Computed values

- Ba2TeS (P4/mmm): PBEsol conventional cell volume 148.6 Å³, number of formula units Z 1
- Co3Ni2Si10 (C2/m): GFN1-xTB (tight binding) conventional cell volume 420.9 Å³, number of atoms in the cell 30, volume per atom 14.03 Å³
- Fe11Si5 (I4/mmm): r2SCAN conventional cell volume 339.5 Å³, number of atoms in the cell 32
- Sc4Ru2ZnGa (R-3m): r2SCAN conventional cell volume (hexagonal axes) 415.0 Å³, number of atoms in the cell 24
- NiPdCu4Zn6 (I4/mmm): r2SCAN conventional cell volume (Z = 2) 302.2 Å³
- IrZn6 (Fm-3m): PET-MAD-S 1.6 (machine-learned potential) conventional cell volume (Z = 4) 416.5 Å³
- KCeIO6 (P312): r2SCAN conventional cell volume (Z = 1) 158.2 Å³, volume per atom 17.58 Å³
- AlYPd2 (P4/mmm): HSE06 conventional cell volume (4 atoms) 71.03 Å³
- K3LiPu2Se6 (C2/m): r²SCAN+rVV10 conventional cell volume 685.7 Å³, number of atoms in the cell 24
- Sc6TaVO2 (Fm-3m): PBEsol conventional cell volume 665.7 Å³, number of formula units Z 4
- Ta2MnRu3 (P4/mmm): WC conventional cell volume (Z = 1) 89.51 Å³, volume per atom 14.92 Å³
- NbOs2Al (Fm-3m): PBE conventional cell volume 239.7 Å³, number of formula units Z 4
- Ni4SbAs3 (P-3m1): PBEsol conventional cell volume 234.6 Å³, number of formula units Z 2, volume per atom 14.66 Å³
- WAg (Cmme): MACE-MPA-0 (machine-learned potential) conventional cell volume (8 atoms) 135.5 Å³, volume per atom 16.94 Å³
- AlZrN2 (P-3m1): vdW-DF-C09 conventional cell volume (Z = 1) 42.02 Å³
- In3Ga3Al2As8 (P3m1): PBE conventional cell volume 413.9 Å³, number of atoms in the cell 16